Computed values

[DFT-r2SCAN] ZrAl3-type InPd₃ (001) [I4/mmm], outermost layer PdIn, subsurface 2 Pd: work function Φ = 4.38 eV
[r2SCAN + spin-orbit coupling] orthorhombic Al₂BaSi₂ [Pnma], conduction electrons (remark: The undoped crystal's own electrons and holes change the coefficient by 10 μV/K or more up to 10²⁰ per cm³ at 300 K, up to 10²⁰ at 600 K and up to 10²⁰ at 900 K, and the second set's often at heavier doping and lower temperature too. Those values, of which some even have their sign reversed, hang on the overlap, and on giving electrons and holes the same relaxation time. r2SCAN can close a real gap. HSE06 gives these bands no gap): maximum PF/τ at 300 K = 3.6 ×10¹⁰ W/(m K² s), maximum PF/τ at 600 K = 9.8 ×10¹⁰ W/(m K² s), maximum PF/τ at 900 K = 16 ×10¹⁰ W/(m K² s)
[r2SCAN shifted to the HSE06 gap] TlAg2GaS4 [I-4]: zero-frequency electronic refractive index = 2.74, high-frequency dielectric constant = 7.50, index of refraction at 589 nm = 3.10, long-wavelength birefringence = 0.017, birefringence at 589 nm = 0.107, direct absorption onset at α = 1 μm⁻¹ = 1.25 eV
[r2SCAN + spin-orbit coupling] rhombohedral Co₆Nb₅Ta₂ [R3̄m]: Co orbital moment for magnetization along the b axis = 0.067 μ_B, m_L(Co) with the spin axis along [1 0.50 −0.05] = 0.059 μ_B
[r2SCAN, intrinsic part, bands filled at 300 K] Sc4Ir2In5 [P2/m]: collinear spin Hall conductivity from r2SCAN with spins parallel to the spin current = 322 ħ/e S/cm, spin-Hall conductivity (SHC) at the r²SCAN level = 35 ħ/e S/cm
[DFT-r2SCAN] Sc3PtN [Pnma]: electronic density of states at the Fermi level N(E_F) = 0.85 per eV per atom
[HSE06 + spin-orbit coupling] monoclinic CaS₂Sn [P2₁/m]: intrinsic conductivity normalised by the relaxation time τ at 600 K = 0.0014 ×10¹⁸ per Ω m s, intrinsic conductivity normalised by the relaxation time τ at 900 K = 0.033 ×10¹⁸ per Ω m s
[r2SCAN+rVV10] amorphous (In₂O₃)₀.₅₃₈(HfO₂)₀.₄₆₂ (remark: a learned potential made the glass): ⟨Z*⟩ of Hf = 4.91 e, ⟨Z*⟩ of In = 3.33 e, ⟨Z*⟩ of O = -2.30 e